Calculated properties

| Crystal | Symmetry | Theory | Result |
|---|---|---|---|
| NiSrF<sub>6</sub> | R-3m | DFT-LDA | unit cell volume (hexagonal axes) 270.3 Å³; number of formula units Z 3 |
| Li2NbO2N | C2/c | r2SCAN meta-GGA | unit cell volume 231.1 Å³; number of atoms in the cell 24 |
| Ba2PrGaS5 | Fmmm | r2SCAN meta-GGA | unit cell volume 1833 Å³; number of formula units Z 8; volume per atom 25.46 Å³ |
| Hf3Ti2Pt3C | Cmcm | r2SCAN meta-GGA | unit cell volume 597.6 Å³; number of atoms in the cell 36; volume per atom 16.60 Å³ |
| Sc2GeSe | P63/mmc | r2SCAN+SOC | unit cell volume (Z = 2) 168.7 Å³ |
| CuRhCa<sub>3</sub> | Pmmn | GGA-PBEsol | unit cell volume 244.1 Å³; number of atoms in the cell 10 |
| FeMnBa<sub>2</sub>O<sub>6</sub> | P4/mmm | PET-OMat-S (machine-learned potential) | unit cell volume (10 atoms) 130.3 Å³; volume per atom 13.03 Å³ |
| ordered CoFe<sub>2</sub>Te<sub>0.5</sub>Se<sub>2.5</sub> | Pm | r2SCAN meta-GGA | unit cell volume 272.8 Å³; number of atoms in the cell 12 |
| samarium tantalate | P2<sub>1</sub>/c | r2SCAN meta-GGA | unit cell volume 309.6 Å³; number of formula units Z 4 |
| CdBaSbF | P4/nmm | PET-MAD-S 1.6 (machine-learned potential) | unit cell volume 206.8 Å³; number of atoms in the cell 8 |
| ordered Sn<sub>0.125</sub>Ge<sub>0.875</sub> | I-42m | HSE06 hybrid DFT | unit cell volume 389.5 Å³; number of atoms in the cell 16 |
| L12 Cu<sub>3</sub>Pt | - | MS2 | unit cell volume (Z = 1) 49.08 Å³; volume per atom 12.27 Å³ |
| LiIn3AlGeSb3 | Pmn21 | r2SCAN meta-GGA | unit cell volume (Z = 2) 518.4 Å³ |
| Cd<sub>3</sub>Cs<sub>2</sub>Te<sub>4</sub> | P4<sub>2</sub>/mcm | r2SCAN+rVV10 | unit cell volume 673.2 Å³; number of atoms in the cell 18; volume per atom 37.40 Å³ |
| NbRbCl<sub>6</sub> | C2/c | r2SCAN meta-GGA | unit cell volume (Z = 4) 905.3 Å³; volume per atom 28.29 Å³ |
| Sn<sub>2</sub>TaSc<sub>2</sub>N<sub>2</sub> | P-6m2 | r2SCAN meta-GGA | unit cell volume 111.5 Å³; number of formula units Z 1 |
| SnPbSe<sub>2</sub> | Pmmn | r2SCAN+rVV10+SOC | unit cell volume 221.0 Å³; number of formula units Z 2 |
| KCaSb | P63/mmc | mBEEF | unit cell volume 196.6 Å³; number of formula units Z 2 |
| Fr3MgH5 | I4/mcm | r2SCAN+rVV10 | unit cell volume (36 atoms) 898.2 Å³ |
| YScVAsO8 | I-4m2 | mBEEF | unit cell volume 304.2 Å³; number of atoms in the cell 24 |
| Ti<sub>3</sub>Na<sub>4</sub>O<sub>6</sub> | R-3m | r2SCAN meta-GGA | unit cell volume (hexagonal axes, 39 atoms) 462.5 Å³ |
| GaBAsSb | R3m | GGA-PBE | unit cell volume (hexagonal axes, 12 atoms) 251.1 Å³; volume per atom 20.92 Å³ |
| HgMg3O4 | P-4m2 | optB88-vdW | unit cell volume 109.4 Å³; number of formula units Z 1 |
| Pd<sub>7</sub>Ti | Fm-3m | HSE06 hybrid DFT | unit cell volume (Z = 4) 475.2 Å³ |
| KAgTe | P63/mmc | HSEsol | unit cell volume (6 atoms) 186.3 Å³; volume per atom 31.05 Å³ |
| ordered HfSn<sub>0.5</sub>Si<sub>0.5</sub>O<sub>4</sub> | Imm2 | GGA-PBEsol | unit cell volume 270.6 Å³; number of atoms in the cell 24; volume per atom 11.27 Å³ |
| AlGa<sub>2</sub>PAs<sub>2</sub> | P3m1 | PET-OMAD-S+D3(BJ) (machine-learned potential) | unit cell volume (6 atoms) 127.6 Å³; volume per atom 21.27 Å³ |
| Sr3Ir4Ga2 | C2/m | r2SCAN meta-GGA | unit cell volume (Z = 2) 408.8 Å³ |
| CaLiH<sub>3</sub> | R-3c | r2SCAN meta-GGA | unit cell volume (hexagonal axes) 291.6 Å³; number of formula units Z 6; volume per atom 9.720 Å³ |
| Ga<sub>2</sub>AlIn<sub>5</sub>N<sub>8</sub> | Cm | PET-OMAD-S (machine-learned potential) | unit cell volume 439.1 Å³; number of formula units Z 2 |
| AlGaYN<sub>3</sub> | Cc | r2SCAN+D3(BJ)-ATM | unit cell volume 305.0 Å³; number of atoms in the cell 24; volume per atom 12.71 Å³ |
| PbGe | F-43m | PET-MAD-S 1.6 (machine-learned potential) | unit cell volume 258.2 Å³; number of formula units Z 4 |